First-principles data

formula	space group	system	functional	remark	result
I4/mmm MoSi2(110) on Immm Sr2PdO3(001)	-	-	r2SCAN+rVV10	-	shortest distance across 2.24 Å; interface dipole 1.88 eV
hexagonal RbAgS	No. 194	-	r2SCAN+rVV10 shifted to the HSE06 gap	-	refractive index at 589 nm (across c) 2.53; refractive index at 589 nm (along c) 2.07
I4/mmm In(101) on Fm-3m Li2S(111)	-	-	r2SCAN+rVV10	this method failed a lab check: work of separation	work of separation 0.386 J/m²
β-AlGaO3/β-Ga1.75In0.25O3 heterojunction grown on β-Ga2O3(010)	-	-	a dielectric-dependent hybrid with spin–orbit coupling	this method failed a lab check: barrier for holes	hole barrier from the first layer into the second 0.017 eV
rhombohedral CuAgV2O6	No. 146	-	PBE0	doubtful: it relaxed to a cell whose proportions differ from the given one's by over 8%	shear modulus (Hill average) 23.03 GPa; Young's modulus (Hill average) 60.04 GPa; highest zone-centre vibration of the computed cell 849.7 cm⁻¹; energy of mixing from CuVO3 and AgVO3 in the R-3 structure 16.21 meV/atom; Poisson's ratio (Hill average) 0.304
tetragonal Y2CoAl4Ge2	No. 139	-	DFT (r2SCAN)	-	electrons per atom (filled shells, Ge 4s) 1.3; band centre from the Fermi level (filled shells, Ge 4s) -8.89 eV; electrons per atom (filled shells, Ge 4p) 3.0; band centre from the Fermi level (filled shells, Ge 4p) -3.00 eV
tetragonal ReOCl4	No. 79	point defect S_O, 1 out of 5	r2SCAN+rVV10	-	net spin moment of the cell 5 μB; largest spin moment on one atom 0.606 μB
a-Zn0.65In0.25Ga0.1O1.175	-	-	r2SCAN+rVV10	a learned potential made the glass	harmonic heat capacity (500 K) 0.511 J/(g K); harmonic heat capacity (600 K) 0.525 J/(g K)
monoclinic C6H8N2O6	No. 15	-	r2SCAN+rVV10 shifted to the HSE06 gap	-	onset of direct absorption at 1 per μm 4.63 eV; calculated onset above band gap 0.03 eV; onset of direct absorption at 10 per μm 4.94 eV; direct absorption at 589 nm 0.00 per μm; efficiency of an ideal solar cell 0.5 μm thick by direct absorption 0.0 %
a-Si0.5Te0.5	-	-	r2SCAN with HSE06's shift	a learned potential made the glass; this method failed a lab check: Tauc gap, between like materials	calculated Tauc gap 1.000 eV
VFe8	I4/mmm	-	DFT (r2SCAN)	-	energy of formation -0.06 eV per atom
trigonal AgZnF6	No. 163	-	DFT (r2SCAN)	-	rms displacement at 298 K (Ag, c) 0.076 Å; rms displacement at 298 K (Ag, perpendicular to c) 0.085 Å; rms displacement at 298 K (Zn, c) 0.087 Å; rms displacement at 298 K (Zn, perpendicular to c) 0.095 Å; rms displacement at 298 K (F, c) 0.121 Å; rms displacement at 298 K (F, perpendicular to c) 0.118 Å
W(PO4)F	C2/c	(001) surface, ending in PF over O, from the bulk band edges	hybrid DFT (HSE06)	-	surface ionization energy 6.15 eV
tetragonal La2Cu3AgSn4	No. 115	-	DFT (r2SCAN)	-	field gradient Vzz (La) 4.10 ×10²¹ V/m²; field gradient's asymmetry (La) 0.05; quadrupole coupling size (La) 20.4 MHz; highest NQR line (La) 4.38 MHz; field gradient Vzz (Ag) -2.44 ×10²¹ V/m²; field gradient's asymmetry (Ag) 0.00
orthorhombic Co2(AsO4)(OH)	No. 58	-	r2SCAN+U	-	electron mass (along b) 0.44 m_e; electron mass (along a) 0.46 m_e; electron mass (along c) 0.47 m_e
HfZr2Ge2	P4/mbm	-	r2SCAN with the coupling to phonons	-	Sommerfeld coefficient γ in r2SCAN 12.49 mJ/(mol K²)